DFT results

| Crystal | Symmetry | Case | Theory | Remark | Result | experimental value |
|---|---|---|---|---|---|---|
| La2InBi4 | P-4m2 | - | r²SCAN+rVV10 | - | bulk resistivity times mean free path along the axis where the product is largest 144 ×10⁻¹⁶ Ω m² | - |
| BaNbO2N | P4mm | - | DFT-r2SCAN | - | total (electronic + ionic) dielectric constant 35.8 | - |
| monoclinic gallium sesquioxide | - | substitutional Ge on the Ga site paired with substitutional In on the Ga site | DFT-HSE06 | shallow levels aren't counted | only stable defect charge 1 e | - |
| YFeCo | Imma | - | DFT-r2SCAN | - | interband ε_2 at 0.5 eV 33; interband ε_2 at 0.75 eV 35; interband ε_2 at 1 eV 41; interband ε_2 at 1.25 eV 43; interband ε_2 at 1.5 eV 29; interband ε_2 at 2 eV 23 | - |
| alpha-WB | I41/amd | - | DFT-r2SCAN | - | cohesive energy 7.46 eV/atom | cohesive energy 7.73 eV per atom (tetragonal, atomization energy from thermochemical data at 298 K) |
| CrPSe3 | Pnma | - | DFT-HSE06 | - | calculated E_gap 0.69 eV | - |
| LaPt2Zn9 | I4_1/amd | - | DFT-r2SCAN | - | free-carrier plasma frequency 3.02 eV; rms band velocity at the Fermi level 3.55 ×10⁵ m/s; ρ_0 × λ 21.7 ×10⁻¹⁶ Ω m²; minimum plasma energy ħω_p 2.95 eV; max. plasma freq. 3.06 eV; best-axis ρλ 20.8 ×10⁻¹⁶ Ω m² | - |
| film of tetragonal Mn2Au (001) on trigonal BaMg2As2 (0001) | - | - | r²SCAN+rVV10 | this method failed a lab check: work of separation | W_sep 1.48 J/m^2 | - |
| MoGa | R-3m | - | PBEsol+DMFT | - | largest lasting magnetic moment of any d shell in the paramagnetic regime 0.138 μ_B; largest instantaneous d-shell magnetic moment 1.754 μ_B; quasiparticle mass enhancement 1.136 | - |
| 15R-SiC | R3m | Si vacancy, site 3a at 0 0 0.27 | DFT-HSE06 | - | ε(2+/+) − E_v 1.34 eV; E_c − ε(2+/+) 1.52 eV; ε(−/2−) − E_v 2.51 eV; E_c − ε(−/2−) 0.35 eV; ε(2−/3−) − E_v 2.79 eV; E_c − ε(2−/3−) 0.06 eV | - |
| YPt2Al3 | P6/mmm | - | PET-OMAD-S (machine-learned potential) | without LO-TO splitting | top zone-centre optical mode 463 cm⁻¹ | - |
| SrAlSbO4 | P-1 | - | DFT-r2SCAN | - | magnetic moment 0.00 μB per atom | - |